{"compound": "Cd₂SnO₄", "space_group": "Pbam", "system": "shear strain of +3.6% between the [001] and [010] directions", "method": "DFT (r2SCAN)", "minimum optical phonon frequency ω_min at the Γ point (imaginary modes negative) [cm⁻¹]": 76.30}
{"compound": "SrPdBi3", "space_group": "Pmn21", "method": "r2SCAN+rVV10", "modulus of rigidity (G) [GPa]": 10.7, "Young modulus [GPa]": 30.2, "Poisson coefficient": 0.41, "volumetric mass density [g/cm3]": 9.21, "modulus of hydrostatic compression [GPa]": 56.4, "elastic anisotropy index Aᵁ": 1.0}
{"compound": "CuZn₃InS₅", "space_group": "P1", "system": "holes", "method": "HSE06+SOC", "absolute Seebeck coefficient S(T = 300 K) at doping level N = 1e+18 cm⁻³ [μV/K]": 541, "absolute Seebeck coefficient S(T = 300 K) at doping level N = 1e+19 cm⁻³ [μV/K]": 347, "absolute Seebeck coefficient S(T = 300 K) at doping level N = 1e+20 cm⁻³ [μV/K]": 178, "absolute Seebeck coefficient S(T = 300 K) at doping level N = 1e+21 cm⁻³ [μV/K]": 70}
{"compound": "ScPt₃(110) (Pm3̄m)/Bi₂GeO₅(110) (Cmc2₁) stack", "method": "r2SCAN+rVV10", "minimum interfacial distance [angstrom]": 2.06, "interface dipole potential [eV]": 0.375}
{"compound": "fluorite PaO₂(111) surface", "system": "slab thickness = 12.5 Å", "method": "DFT-PBEsol", "work function [eV]": 2.63}
{"compound": "BaAuSn", "space_group": "P6̄m2", "method": "DFT (r2SCAN)", "nearest-neighbour Au–Sn distance [angstrom]": 2.80, "nearest-neighbour Ba–Au distance [angstrom]": 3.63}
{"compound": "FrNa₂P", "space_group": "Pmmn", "method": "r2SCAN+rVV10", "hole eff. mass (a direction) [mₑ]": 0.59, "b-axis hole mass mh,b [mₑ]": 2.5, "hole mass parallel to the c-axis [mₑ]": 5.4}
{"compound": "a-B₇Ni₅₃Si₄₀", "method": "DFT (r2SCAN)", "remark": "a learned potential made the glass", "gravimetric density [g/cm3]": 6.352, "average coordination number": 10.833, "mean bond length [angstrom]": 2.446, "ΔEf [eV/atom]": -0.292}
{"compound": "Sr2ErReO6", "space_group": "Fm-3m", "method": "DFT (r2SCAN)", "electric field gradient Vzz at Sr [×10²¹ V/m²]": 0.00, "electric field gradient Vzz at Er [×10²¹ V/m²]": 0.00, "electric field gradient Vzz at Re [×10²¹ V/m²]": 0.00, "electric field gradient Vzz at O [×10²¹ V/m²]": 1.29, "oxygen electric field gradient (EFG) asymmetry parameter": 0.00, "abs(CQ) for O [MHz]": 0.796}
{"compound": "LaAgSbO", "space_group": "P4/nmm", "method": "DFT (r2SCAN)", "5d-projected electron count per La site in the occupied bands": 1.4, "mean energy of the filled lanthanum 5d states measured from the Fermi level [eV]": -3.94, "4f-projected electron count per La site in the occupied bands": 0.2, "mean energy of the filled lanthanum 4f states measured from the Fermi level [eV]": -3.09, "4d-projected electron count per Ag site in the occupied bands": 9.8, "mean energy of the filled silver 4d states measured from the Fermi level [eV]": -4.57}
{"compound": "Cu2Au3Zn2", "space_group": "C2/m", "method": "DFT (r2SCAN)", "remark": "metallic, and in good metals electrons carry most of the heat", "bulk modulus divided by modulus of rigidity": 4.07, "longitudinal elastic wave velocity (vl) [km/s]": 3.66, "speed of sound (transverse waves) [km/s]": 1.57, "Debye velocity [km/s]": 1.78, "Debye temperature TD [K]": 214, "minimal lattice thermal conductivity (k_min) [W m⁻¹ K⁻¹]": 0.62}
{"compound": "Sr₂PtSnO₆", "space_group": "P2₁/c", "system": "600 K", "method": "DFT (r2SCAN)", "a-axis κph within one 100 nm crystallite [W m⁻¹ K⁻¹]": 1.9, "b-axis lattice thermal conductivity of a single 100 nm grain [W m⁻¹ K⁻¹]": 1.9, "κL ∥ c (within one 100 nm grain) [W m⁻¹ K⁻¹]": 1.9}
{"compound": "BaZnGa₂Sn", "space_group": "Imm2", "method": "DFT (r2SCAN)", "5p-projected electron count per Ba site in the occupied bands": 5.9, "mean energy of the filled barium 5p states measured from the Fermi level [eV]": -13.84, "3d-projected electron count per Zn site in the occupied bands": 10, "mean energy of the filled zinc 3d states measured from the Fermi level [eV]": -7.67, "4s-projected electron count per Ga site in the occupied bands": 1.4, "mean energy of the filled gallium 4s states measured from the Fermi level [eV]": -6.01}
{"compound": "Sc₆RhIn₅", "space_group": "Cmmm", "method": "DFT (r2SCAN)", "density of states at the Fermi level [per eV per atom]": 0.53}
{"compound": "CaZrSb", "space_group": "P4/nmm", "method": "r2SCAN+rVV10", "Re εr at 633 nm wavelength": 3.0, "imaginary part of the dielectric function at 633 nm": 8.8}
{"compound": "MgNb₂O₄", "space_group": "Pbcm", "method": "DFT (r2SCAN)", "E above hull [meV/atom]": 37, "cohesive energy of the solid [eV/atom]": 6.42, "volumetric mass density [g/cm3]": 5.73}